| compound | space group | case | theory | remark | result | observed |
|---|---|---|---|---|---|---|
| C7H8O2 | P21/c, no. 14 | - | r2SCAN+rVV10 | - | Bader volume averaged over C sites 8.8 Å³; Bader volume averaged over H sites 6.0 Å³; Bader volume averaged over O sites 15.6 Å³ | - |
| C7H7N5O2S | P-1, no. 2 | - | r2SCAN meta-GGA | - | r2SCAN Eg w/o SOC 3.92 eV | - |
| In3GaTeSeS2 | Pm | - | optB88-vdW | doubtful | me* 0.23 mₑ | - |
| Ta1 W2 | Cmmm, no. 65 | - | DFT (PBEsol) | - | V/N 16 Å³ per atom | - |
| Hf2Fe7 | C2/m | - | r2SCAN meta-GGA | - | formation energy from the elements -0.1 eV atom⁻¹ | - |
| Ba3Eu3Ca2Mg4 | I4/mmm | - | MACE-MPA-0 (machine-learned potential) | not the ground state | S-wave velocity of the polycrystalline material 1.620 km/s; θD^el 155.7 K | - |
| γ-AgI(110) on tetragonal CuInSe2(110) | - | - | r2SCAN+rVV10 with HSE06 band edges | - | ΔEv (AgI relative to CuInSe2) -0.457 eV; ΔEc (AgI relative to CuInSe2) 1.08 eV | - |
| Ni1 Ti2 W1 | Fm-3m, no. 225 | - | r2SCAN meta-GGA | - | lowest zone-center optical phonon frequency (negative if imaginary) 194.3 cm⁻¹ | - |
| Ag1 Cs4 O2 Rb1 Te1 | P4/mmm, no. 123 | - | DFT (PBEsol) | - | formation energy from the elements -1.0 eV atom⁻¹ | - |
| ScV2O6 | Cm | - | r2SCAN+U | - | E_above_hull 54 meV/atom; calculated density 3.99 g/cm^3 | - |
| CaCu5-type YFe5 | - | - | r2SCAN meta-GGA | - | one-dimensional r.m.s. amplitude of vibration of yttrium atoms at 0 K 0.039 Å; one-dimensional r.m.s. amplitude of vibration of iron atoms at 0 K 0.044 Å | - |
| Al5 Mn3 | I4/mmm, no. 139 | - | r2SCAN meta-GGA | - | vF (rms) 4.74 10⁵ m/s; plasma frequency for light polarized along a 3.52 eV; plasma frequency along the b axis 3.52 eV; plasma frequency for light polarized along c 3.42 eV | - |
| Hf1 N4 Ta2 Zr1 | Pmm2, no. 25 | - | MACE-MPA-0 (machine-learned potential) | - | VRH shear modulus G 155.8 GPa; E_VRH 400.3 GPa; Voigt-Reuss-Hill Poisson ratio ν_VRH 0.284; longitudinal wave velocity of the polycrystalline aggregate 6.373 km/s; S-wave velocity of the polycrystalline material 3.498 km/s; θD^el 518.8 K | - |
| Au1 Cu1 Mg3 Pt1 Y3 | P-6, no. 174 | - | r2SCAN meta-GGA | - | reflectivity for light of wavelength 450 nm 55 %; reflectivity for light of wavelength 550 nm 61 %; reflectivity for light of wavelength 633 nm 63 %; reflectivity for light of wavelength 650 nm 63 % | - |
| Ba4LaCrTi4O15 | Cmmm | - | r2SCAN+U | - | Bader volume averaged over Ba sites 20.2 Å³; Bader volume averaged over La sites 17.7 Å³; Bader volume averaged over Cr sites 7.5 Å³; Bader volume averaged over Ti sites 6.8 Å³; Bader volume averaged over O sites 12.0 Å³ | - |
| kesterite-type Ag2ZnGeSe4 | - | V_Zn defect | HSE06 hybrid DFT | - | (0/-) defect level above the top of the valence band 0.34 eV; (0/-) defect level below the bottom of the conduction band 0.92 eV; (-/2-) defect level above the top of the valence band 0.49 eV; (-/2-) defect level below the bottom of the conduction band 0.77 eV | - |
| Ca7 Ir16 Mg1 O48 | P-1, no. 2 | - | r2SCAN meta-GGA | - | magnetic moment per atom 0.0 μB per atom | - |
| Ca2 P3 Zn2 | C2/m, no. 12 | mobile electrons | r2SCAN+SOC | The undoped crystal's own electrons and holes change the coefficient by 10 μV/K or more up to 10¹⁸ per cm³ at 600 K and up to 10¹⁹ at 900 K, and the second set's often at heavier doping and lower temperature too. Those values hang on the gap, and on giving electrons and holes the same relaxation time. r2SCAN usually makes a gap too narrow. HSE06 gives these bands a gap of 0.98 eV | peak thermoelectric power factor per relaxation time at 300 K 9.6 ×10¹⁰ W/(m K² s); peak thermoelectric power factor per relaxation time at 600 K 19 ×10¹⁰ W/(m K² s); peak thermoelectric power factor per relaxation time at 900 K 25 ×10¹⁰ W/(m K² s) | - |
| B2 O4 Zn1 | C2/c, no. 15 | - | r2SCAN meta-GGA | - | me* 0.57 mₑ | - |
| HfMnPt6 | P4/mmm | - | r2SCAN meta-GGA | - | Bader volume averaged over Hf sites 11.1 Å³; Bader volume averaged over Mn sites 9.9 Å³; Bader volume averaged over Pt sites 17.2 Å³ | - |
| La2SiO5 | C2/c | - | HSE06 hybrid DFT | - | optical dielectric constant 3.29; refractive index (RI) 1.82; birefringence Δn 0.046; reflectivity below the band gap 0.084; electronic polarizability 12.8 Å³ per formula unit | La2SiO5 (P21/c): refractive index = 1.875 (at 589 nm, greatest principal value) |
| 38.9Ta2O5·61.1ZrO2 glass | - | - | r2SCAN+rVV10 | a learned potential made the glass | mass density (ρ) 7.058 g/cm^3; E 113.330 GPa; average coordination number of the cations 6.169; mean bond length ⟨d⟩ 2.052 Å; formation energy relative to the pure elements -3.290 eV atom⁻¹ | - |
| Bi3 O9 Ta1 Ti1 | P21, no. 4 | - | r2SCAN meta-GGA | - | C11 191 GPa; C12 16.9 GPa; C13 61.6 GPa; C22 156 GPa; C23 40.0 GPa; C33 123 GPa | - |
| MnCl2F | C2/m | - | r2SCAN+U | - | Weiss constant θ 131 K | - |
| Ag1 Mg1 Sc1 Sn1 | Pmmm, no. 47 | - | r2SCAN meta-GGA | - | PDOS(EF) of scandium 3d orbitals per eV per atom of Sc 0.86; PDOS(EF) of silver 4d orbitals per eV per atom of Ag 0.075; PDOS(EF) of tin 5s orbitals per eV per atom of Sn 0.010; PDOS(EF) of tin 5p orbitals per eV per atom of Sn 0.30 | - |
| As4 Ga5 Sb1 | Imm2, no. 44 | - | PET-OMAD-S (machine-learned potential) | - | lowest zone-center optical phonon frequency (negative if imaginary) 55.37 cm⁻¹ | - |
| SiGe(001) covered by ErAu | - | - | r2SCAN meta-GGA | - | areal energy density of the interface 0.11 J/m2 | - |
| Mo1 Na3 O6 Sc2 | C2/m, no. 12 | - | r2SCAN+U shifted to the HSE06 gap | - | static refractive index n(0) 1.98; optical dielectric constant 3.94; optical constant n at 589 nm 2.04; Δn(λ → ∞) 0.143; double refraction for 589 nm light 0.165; Abbe number 24 | - |
| Al1 Mn3 N1 | Pm-3m, no. 221 | - | r2SCAN+rVV10 | - | bulk modulus K 137 GPa | - |
| Li4 O5 Se1 | C2/c, no. 15 | Cu_i defect | HSE06 hybrid DFT | further charges may be stable | (+/-) defect level above the top of the valence band 3.65 eV; (+/-) defect level below the bottom of the conduction band 1.16 eV | - |
| Cd2 Rb2 S1 Te2 | C2/m, no. 12 | - | r2SCAN+rVV10 shifted to the HSE06 gap | - | refractive index at 4° from [001] at a wavelength of 589 nm 2.46; refractive index at 589 nm nearly normal to the bc plane 2.52; index of refraction along b at a wavelength of 589 nm 2.64 | - |
| Ba2ZnGeO | P21/m | at 300 K | r2SCAN+rVV10 | - | median mean free path of heat carriers 23 nm; median group speed of heat-conducting phonon modes 2.0 km/s; median relaxation time τ of the heat carriers 9.5 ps | - |